Calculated properties

r²SCAN with HSE06 band edges gives F on Se's site in Ag3PSe4 (space group Pmn21) (site 4b at 0.23 0.64 0.5) a transition level above valence band (+1/-1) of 1.27 eV and a transition level below conduction band (+1/-1) of 0.13 eV.